Task: estimate the r²SCAN+U result for CsRb2CeCl6 [P21/c].
Answer: net spin moment 0.1 μB/atom

Task: estimate the r²SCAN+rVV10 result for O<sub>7</sub>Ru<sub>2</sub>Si [P2, monoclinic].
Answer: net spin moment 0.0 μB/atom

Task: estimate the r2SCAN result for Mn2PdS4 [C2/m].
Answer: net spin moment 0.0 μB/atom

Task: estimate the r²SCAN+rVV10 result for Bi<sub>3</sub>IIn<sub>2</sub>Se<sub>7</sub> [Pnma, orthorhombic].
Answer: net spin moment 0.0 μB/atom

Q: What does r²SCAN+U give for Mn<sub>2</sub>O<sub>8</sub>PaTa [Imm2, orthorhombic]?
A: The net spin moment is 0.7 μB/atom.

Q: What does r²SCAN+rVV10 give for AsLiSeSr<sub>2</sub> [P6<sub>3</sub>/mmc, hexagonal]?
A: The net spin moment is 0.0 μB/atom.

Q: What does r2SCAN give for Co<sub>3</sub>CuZr<sub>2</sub> [P6<sub>3</sub>/mmc, hexagonal]?
A: The net spin moment is 0.6 μB/atom.

Q: What does AM05 give for rutile molybdenum(IV) oxide [P4<sub>2</sub>/mnm, tetragonal] (under biaxial strain of +1.5% in the (110) plane)?
A: The net spin moment is 0.6 μB/atom.

Task: estimate the r2SCAN result for Rb3GaF6 [Fm-3m].
Answer: net spin moment 0.0 μB/atom

Q: What does r2SCAN give for La5Pt [Cm]?
A: The net spin moment is 0.0 μB/atom.

Q: What does r²SCAN+rVV10 give for K2PaPuSe4 [P2/m]?
A: The net spin moment is 0.9 μB/atom.

Q: What does r2SCAN give for YCo2Ge2 [I4/mmm]?
A: The net spin moment is 0.0 μB/atom.